* CsCl-type InRh: r²SCAN strongest Raman line efficiency 0 ×10⁻⁹ per cm per sr, total Raman efficiency 0 ×10⁻⁹ per cm per sr